Within DFT-r2SCAN, VCr7 (I4/mmm) (at 6 GPa) is found to have a D(E) averaged from about 0.2 eV below to about 0.2 eV above E_F of 0.532 states/eV per atom.